First-principles data

With r²SCAN, we obtain for Mg2Ni (No. 139) a hyperbolic bandwidth of 0.00 eV and an average interband ε₂ between 800 and 2500 nm of 23. Calculations on CaPtZn2Ge (Imm2) with r²SCAN yield a hyperbolic bandwidth of 0.00 eV and an average interband ε₂ between 800 and 2500 nm of 31.